CoMgSn$_4$ (No. 140); PBE; volume of the unit cell (24 atoms) 531.8 Å³; volume per atom 22.16 Å³
Mn$_3$S$_{12}$Sb$_4$Sm$_2$ (No. 12); optB88-vdW; volume of the unit cell (Z = 2) 922.7 Å³
MgSe$_4$Tl$_2$U (No. 10); r2SCAN+rVV10; volume of the unit cell 220.7 Å³; number of formula units Z 1
cubic perovskite lead zirconium oxide; r²SCAN; volume of the unit cell 71.63 Å³; number of formula units Z 1; volume per atom 14.33 Å³
Ca2BiTaO6 (I4/m); SevenNet-l3i5 (machine-learned potential); volume of the unit cell 288.9 Å³; number of atoms in the cell 20
AsIn$_3$P$_2$ (No. 115); SCAN+rVV10; volume of the unit cell (12 atoms) 314.8 Å³
Co$_4$Ni$_3$Pd (No. 187); MACE-MPA-0 (machine-learned potential); volume of the unit cell 92.92 Å³; number of formula units Z 1
vulcanite cupric telluride; PBE0; volume of the unit cell 97.24 Å³; number of formula units Z 2; volume per atom 24.31 Å³